Simulation summary

Within DFT (r2SCAN), CaPO3F (Cc) is found to have a unit cell volume (Z = 4) of 286.6 Å³.

ordered Mg0.8Zn0.2O (R-3m, #166) was studied in SevenNet-l3i5+D3(BJ) (machine-learned potential), where its unit cell volume (hexagonal axes, 30 atoms) equals 283.1 Å³.

Zn7Ga3 (P-1) was studied in DFT (r2SCAN), where its unit cell volume (Z = 1) equals 155.5 Å³.

Pt5GaP (P4/mmm) was studied in rMS-RPBEl, where its unit cell volume equals 104.1 Å³ and its number of atoms in the cell equals 7.

the barium strontium oxide BaSr3O3 (Ima2, #46) was studied in DFT (PBEsol), where its unit cell volume (Z = 4) equals 755.8 Å³.

Within PET-MAD-S 1.6 (machine-learned potential), the hafnium antimonide Hf3Sb (Pm-3n, #223) is found to have a unit cell volume of 170.6 Å³ and a number of atoms in the cell of 8.

the calcium europium selenide CaEu3Se4 (Cmmm, #65) was studied in r²SCAN+rVV10, where its unit cell volume equals 441.1 Å³, its number of formula units Z equals 2 and its volume per atom equals 27.57 Å³.

MoSeS (C2/m) was studied in PET-OMat-S+D3(BJ) (machine-learned potential), where its unit cell volume equals 447.2 Å³, its number of atoms in the cell equals 24 and its volume per atom equals 18.63 Å³.

wurtzite BeSe (P63mc, #186) was studied in DFT (r2SCAN), where its unit cell volume (4 atoms) equals 69.07 Å³.

Within DFT (LDA), the tungsten nickel gallium sulfide W4NiGaS8 (F-43m, #216) is found to have a unit cell volume (56 atoms) of 934.0 Å³.

Within PET-OMat-S (machine-learned potential), Mg2ZnAs2 (Ibam) is found to have a unit cell volume of 404.0 Å³ and a number of formula units Z of 4.

Within DFT (r2SCAN), the tantalum arsenide Ta3As5 (Pmmm, #47) is found to have a unit cell volume (8 atoms) of 136.4 Å³ and a volume per atom of 17.05 Å³.

Within DFT (r2SCAN), TiIr3 (R-3m) is found to have a unit cell volume (hexagonal axes) of 172.2 Å³ and a number of formula units Z of 3.

Within DFT (PBEsol), Cs2NaBiBr6 (Fm-3m) is found to have a unit cell volume (Z = 4) of 1469 Å³.

Within PET-OMAD-S (machine-learned potential), ordered In0.25Al0.75As (Cm, #8) is found to have a unit cell volume (16 atoms) of 385.8 Å³.

the niobium molybdenum oxide Nb2MoO6 (P2/c, #13) was studied in r²SCAN+U, where its unit cell volume equals 214.7 Å³ and its number of formula units Z equals 2.

GeO8W2 (P212121, #19) was studied in hybrid DFT (HSE06), where its unit cell volume (44 atoms) equals 640.2 Å³ and its volume per atom equals 14.55 Å³.

the strontium copper oxide SrCuO2 (P21/m, #11) was studied in DFT (PBEsol), where its unit cell volume equals 112.8 Å³ and its number of formula units Z equals 2.

Within DFT (PBEsol), the Mn-Ir-Al compound MnIr2Al3 (P4/mmm, #123) is found to have a unit cell volume of 77.95 Å³ and a number of atoms in the cell of 6.

Within r²SCAN+rVV10, YIO4 (Cmcm) is found to have a unit cell volume of 346.8 Å³ and a number of formula units Z of 4.

Within hybrid DFT (HSE06), NaSrP (P-62m) is found to have a unit cell volume (Z = 3) of 227.6 Å³.

Within DFT (LDA), the indium aluminum nitride InAl3N4 (Pmm2, #25) is found to have a unit cell volume of 90.21 Å³ and a number of formula units Z of 1.

the gold rhodium sulfide AuRhS2 (R-3m, #166) was studied in DFT (LDA), where its unit cell volume (hexagonal axes, 12 atoms) equals 218.0 Å³ and its volume per atom equals 18.17 Å³.

Within DFT (PBEsol), ordered Mg1.5Zn0.5GeO4 (R-3m, #166) is found to have a unit cell volume (hexagonal axes) of 429.6 Å³ and a number of atoms in the cell of 42.